Simulation summary

PBEsol predicts that Cd4MgZn3O8 (P1) has a unit cell volume of 220.0 Å³ and a number of formula units Z of 1.
MACE-MPA-0 (machine-learned potential) gives As4 Te3 (R-3m) a unit cell volume (hexagonal axes, Z = 3) of 554.9 Å³.
HSE06 gives Ge1 Li2 Pb1 S4 (I-42m) a unit cell volume (Z = 2) of 333.6 Å³ and a volume per atom of 20.85 Å³.
r²SCAN+rVV10 gives LiGaSi2O6 (C2/c) a unit cell volume of 402.4 Å³, a number of atoms in the cell of 40 and a volume per atom of 10.06 Å³.
r²SCANh predicts that Ca1 Mg15 S32 Zn16 (I-4m2) has a unit cell volume (Z = 2) of 2728 Å³.
PBEsol predicts that Al1 As2 Ga1 In1 Sb1 (Cm) has a unit cell volume of 637.3 Å³ and a number of formula units Z of 4.
r2SCAN gives TmBiS3 (R-3) a unit cell volume (hexagonal axes, Z = 6) of 772.5 Å³.
PET-OMAD-S+D3(BJ) (machine-learned potential) predicts that PtTe2 (Fd-3m) has a unit cell volume (48 atoms) of 1205 Å³.
r²SCAN+rVV10 predicts that CsLuSnS4 (C2/m) has a unit cell volume of 837.2 Å³ and a number of atoms in the cell of 28.
rigid-ion Morse (force field) gives Ba2 O6 Sn1 Zr1 (P4/mmm) a unit cell volume of 144.3 Å³ and a number of atoms in the cell of 10.
r2SCAN gives N4 Si1 Zr2 (Fd-3m) a unit cell volume of 661.4 Å³ and a number of formula units Z of 8.
r2SCAN predicts that Fe2 Pd1 Sn1 (P3m1) has a unit cell volume (20 atoms) of 316.8 Å³.
PBE+U gives spinel ZnMn2O4 a unit cell volume (Z = 4) of 317.0 Å³.
PBEsol gives C1 Ge1 Si1 Sn1 (P-4m2) a unit cell volume of 144.6 Å³ and a number of formula units Z of 2.
r2SCAN predicts that Ba1 Nb1 O6 Rb1 Zr1 (P4_2/mmc) has a unit cell volume (20 atoms) of 281.4 Å³.
r2SCAN gives Co1 Ge1 Lu1 O5 (Pbam) a unit cell volume of 329.3 Å³ and a number of atoms in the cell of 32.
r2SCAN gives Ge3 Mg5 Sr1 (P6_3/m) a unit cell volume of 1198 Å³, a number of formula units Z of 6 and a volume per atom of 22.18 Å³.
PBE predicts that Ag2 Ni1 Sn1 (Fm-3m) has a unit cell volume of 277.5 Å³ and a number of formula units Z of 4.
GFN1-xTB (tight binding) predicts that rock salt VN (Fm-3m) has a unit cell volume (Z = 4) of 66.19 Å³.
PET-MAD-S 1.6 (machine-learned potential) gives Sr2PbSiCl2 (C2/c) a unit cell volume (24 atoms) of 753.0 Å³.
MACE-MPA-0 (machine-learned potential) gives Ge1 Hf1 Zr1 (P4/nmm) a unit cell volume of 119.2 Å³ and a number of formula units Z of 2.
r²SCAN+U predicts that F6 K3 Pu1 (P2_1/c) has a unit cell volume of 389.0 Å³ and a number of atoms in the cell of 20.
rVV10 predicts that Cu1 Pt4 U1 (F-43m) has a unit cell volume of 430.5 Å³ and a number of formula units Z of 4.
r²SCAN+rVV10 gives Br6 Sn1 Th1 (P-31c) a unit cell volume (16 atoms) of 561.1 Å³.
Stillinger-Weber (force field) gives Cd1 Se3 Te1 Zn3 (Pm) a unit cell volume of 203.0 Å³, a number of formula units Z of 1 and a volume per atom of 25.38 Å³.
r2SCAN gives WRe7 (Fm-3m) a unit cell volume (32 atoms) of 476.5 Å³.
PET-OMat-S (machine-learned potential) gives Co1 Mn1 Ni14 Pd6 Pt2 (Fmm2) a unit cell volume of 1201 Å³ and a number of atoms in the cell of 96.
PBEsol gives Ca2 Mg1 Se3 (Immm) a unit cell volume (12 atoms) of 283.7 Å³ and a volume per atom of 23.64 Å³.
HSE06 gives Ga2 S1 Si1 (P-4m2) a unit cell volume (4 atoms) of 87.36 Å³.
PBEsol gives Nb2CoCuSn2 (P3m1) a unit cell volume (Z = 1) of 98.59 Å³.
PBEsol predicts that Cr1 Mo1 Nb1 (Imma) has a unit cell volume (12 atoms) of 181.7 Å³ and a volume per atom of 15.14 Å³.
r²SCAN+rVV10 gives As1 O5 V1 (P2_1/c) a unit cell volume (56 atoms) of 726.3 Å³.